Computed values

Formula  Space group  Theory  Result
Ga3AsS3  Cm  r²SCAN+rVV10  a-axis lattice thermal conductivity at 300 K (r2SCAN, phonon BTE) 11.17 W/(m K); BTE-calculated b-direction phonon thermal conductivity κ_ph at 300 K in r2SCAN 17.68 W/(m K); lattice thermal conductivity along [001] at 300 K obtained by solving the BTE with r2SCAN force constants 8.62 W/(m K); cutoff MFP giving half of the total lattice thermal conductivity at 300 K by the BTE with the r2SCAN meta-GGA 96.7 nm; isotropic average of the lattice thermal conductivity tensor at 300 K without isotopic disorder (phonon Boltzmann equation, r2SCAN meta-GGA) 12.47 W/(m K); Γ_4ph/Γ_total of heat-carrying phonons at 300 K (r2SCAN, BTE) 13.0 %
orthorhombic BeSiN2  Pna21  r2SCAN  a-axis lattice thermal conductivity at 300 K (r2SCAN, phonon BTE) 150.03 W/(m K); BTE-calculated b-direction phonon thermal conductivity κ_ph at 300 K in r2SCAN 144.67 W/(m K); lattice thermal conductivity along [001] at 300 K obtained by solving the BTE with r2SCAN force constants 152.62 W/(m K); cutoff MFP giving half of the total lattice thermal conductivity at 300 K by the BTE with the r2SCAN meta-GGA 204.8 nm; isotropic average of the lattice thermal conductivity tensor at 300 K without isotopic disorder (phonon Boltzmann equation, r2SCAN meta-GGA) 154.77 W/(m K); Γ_4ph/Γ_total of heat-carrying phonons at 300 K (r2SCAN, BTE) 1.8 %
SiTeS  P21/c  r²SCAN+rVV10  a-axis lattice thermal conductivity at 300 K (r2SCAN, phonon BTE) 1.00 W/(m K); BTE-calculated b-direction phonon thermal conductivity κ_ph at 300 K in r2SCAN 1.70 W/(m K); cutoff MFP giving half of the total lattice thermal conductivity at 300 K by the BTE with the r2SCAN meta-GGA 22.7 nm; Γ_4ph/Γ_total of heat-carrying phonons at 300 K (r2SCAN, BTE) 16.0 %; largest eigenvalue of κ_lat (r2SCAN, phonon BTE, T = 300 K) 3.21 W/(m K)